Calculated properties

crystal; space group; functional; elastic stiffness C44 [GPa]; elastic stiffness C55 [GPa]; elastic stiffness C66 [GPa]
Y3Fe; Cmcm, No. 63; DFT-r2SCAN; 24.2; 31.5; 36.1